Simulation summary

r2SCAN+rVV10 gives AgCl(100) deposited on Sr2TiO4(001) an ideal work of separation of 1.10 J m-2, a d_min (film–substrate) of 2.36 Å and a dipole potential step across the interface of 2.34 eV. r²SCAN gives Ca4H6BrCl (No. 12) a static k value of 13. HSE gives SrAuF6 (P-1) a calculated energy band gap of 2.6 eV. r2SCAN+rVV10 gives CaYAuTe3 (No. 63) a valence-band separation Ev1 − Ev2 of 0.00 eV. r2SCAN+rVV10 predicts that C4H12N2O9SU (No. 12) has an occupation n_3p per S atom of 1.2 and a centre of gravity of the occupied S 3p states with respect to the top of the valence band of -6.00 eV. DFT-LDA predicts that CdAl4N4Te (No. 160) has an atomic volume of 14 A^3/atom. r²SCAN predicts that VNi6Si (No. 123) has a calculated energy band gap of 0.0 eV. r²SCAN predicts that V7Au (No. 139) has a reflection dip wavelength λ_dip of 500 nm and a minimum reflectance of the dip of 51 %.